Crystal  Symmetry  Theory  n_∞  High-frequency dielectric constant ε_∞  Real part of the complex refractive index at 589 nm  Δn(λ → ∞)  Birefringence at 589 nm  Abbe's number
monoclinic Be3(AsO4)2  No. 15  r²SCAN shifted to the HSE06 gap  1.68  2.83  1.70  0.036  0.037  66
orthorhombic Sn2IF3  No. 63  r²SCAN shifted to the HSE06 gap  2.15  4.60  2.27  0.140  0.189  12
monoclinic Ca2CoWO6  No. 12  r²SCAN+U shifted to the HSE06 gap  2.16  4.65  2.24  0.011  0.005  19
orthorhombic SrMnO2Cl  No. 63  r²SCAN+U shifted to the HSE06 gap  1.81  3.26  1.84  0.200  0.220  35
triclinic CsHSeO3  No. 2  r²SCAN shifted to the HSE06 gap  1.69  2.85  1.71  0.100  0.109  44
monoclinic K2Ag2HgCl6  No. 12  r²SCAN+rVV10 shifted to the HSE06 gap  1.83  3.35  1.88  0.047  0.035  23
CoReF6  R-3  r²SCAN+U shifted to the HSE06 gap  1.61  2.58  1.63  0.008  0.010  45
triclinic C12H13NO4  No. 2  r²SCAN+rVV10 shifted to the HSE06 gap  1.79  3.20  1.87  0.510  0.658  10